Computed values

Ir1 S5 Y6 in C2/m by r²SCAN -> nearest neighbours (Y–Ir) 2.72 Å, nearest neighbours (Y–S) 2.80 Å